First-principles data

crystal	symmetry	system	method	remark	total energy relative to the ferromagnetically initialized calculation [meV per Mn atom]
MnAl	Imma	no spin	DFT-r2SCAN	doubtful: it includes the strain energy of another functional's geometry	424.1